DFT results

Task: estimate the DFT (PBEsol) result for K3Nb2AsSe11 (space group No. 9).
Answer: volume of the conventional unit cell (68 atoms) 1847 Å³ and volume per atom 27.16 Å³

Q: What does PET-OMat-S (machine-learned potential) give for PdTe2 (space group P-3m1)?
A: The volume of the conventional unit cell (Z = 1) is 76.10 Å³.